Simulation summary

crystal & space group & case & method & result & measured \\
\hline
SnSi7 & R3m & - & PET-OMAD-S (machine-learned potential) & lowest optical phonon at the zone centre (negative if imaginary) 49.28 cm⁻¹; mean linear thermal expansion coefficient at 300 K 1.886 10⁻⁶/K; mean Grüneisen parameter at 300 K 0.276; heat capacity at constant pressure at 300 K 166.80 J/(mol K); entropy at 298.15 K 185.76 J/(mol K) & - \\
anti-CdCl2-type dicesium oxide (Cs2O) & - & at 1.5 GPa & DFT (PBEsol) & lowest optical phonon at the zone centre (negative if imaginary) 58.24 cm⁻¹; mean linear thermal expansion coefficient at 300 K 24.23 10⁻⁶/K; thermal expansion coefficient across the c axis at 300 K 40.07 10⁻⁶/K; mean Grüneisen parameter at 300 K 1.107; heat capacity at constant pressure at 300 K 73.77 J/(mol K); entropy at 298.15 K 137.73 J/(mol K) & Cs2O (R-3m) at ambient pressure: heat capacity 76 J/(mol K) (298 K), standard entropy 35.1 cal/(mol K) (298 K) \\
CuAuSn & I4/mmm & - & DFT (PBEsol) & lowest optical phonon at the zone centre (negative if imaginary) 36.79 cm⁻¹; mean linear thermal expansion coefficient at 300 K 19.30 10⁻⁶/K; mean Grüneisen parameter at 300 K 2.720; heat capacity at constant pressure at 300 K 77.01 J/(mol K); entropy at 298.15 K 135.78 J/(mol K) & - \\
potassium bismuth disulfide (KBiS2) & R-3m & - & DFT (PBEsol) & lowest optical phonon at the zone centre (negative if imaginary) 72.39 cm⁻¹; mean linear thermal expansion coefficient at 300 K 18.76 10⁻⁶/K; thermal expansion coefficient across the c axis at 300 K 17.91 10⁻⁶/K; thermal expansion coefficient along the c axis at 300 K 20.46 10⁻⁶/K; mean Grüneisen parameter at 300 K 1.587; heat capacity at constant pressure at 300 K 97.92 J/(mol K) & - \\
NbP & I41md & at 12 GPa & DFT (PBEsol) & lowest optical phonon at the zone centre (negative if imaginary) 199.2 cm⁻¹; mean linear thermal expansion coefficient at 300 K 3.989 10⁻⁶/K; mean Grüneisen parameter at 300 K 1.279; heat capacity at constant pressure at 300 K 41.60 J/(mol K); entropy at 298.15 K 38.74 J/(mol K) & - \\
cadmium germanium diphosphide chalcopyrite (CdGeP2) & - & - & PET-OMAD-S (machine-learned potential) & lowest optical phonon at the zone centre (negative if imaginary) 57.83 cm⁻¹; mean linear thermal expansion coefficient at 300 K 5.202 10⁻⁶/K; mean Grüneisen parameter at 300 K 0.664; heat capacity at constant pressure at 300 K 89.64 J/(mol K); entropy at 298.15 K 123.16 J/(mol K) & linear thermal expansion coefficient 3.2 10⁻⁶/K (300 K), standard entropy 135.6 J/(mol K) \\
inverse perovskite Sc3InN & - & - & DFT (PBEsol) & lowest optical phonon at the zone centre (negative if imaginary) 152.9 cm⁻¹; mean linear thermal expansion coefficient at 300 K 8.415 10⁻⁶/K; mean Grüneisen parameter at 300 K 1.368; heat capacity at constant pressure at 300 K 111.50 J/(mol K); entropy at 298.15 K 127.60 J/(mol K) & - \\
ZrPd2Si2 & I4/mmm & - & PET-OMAD-S (machine-learned potential) & lowest optical phonon at the zone centre (negative if imaginary) 105.9 cm⁻¹; mean linear thermal expansion coefficient at 300 K 10.01 10⁻⁶/K; mean Grüneisen parameter at 300 K 2.075; heat capacity at constant pressure at 300 K 113.90 J/(mol K); entropy at 298.15 K 145.95 J/(mol K) & - \\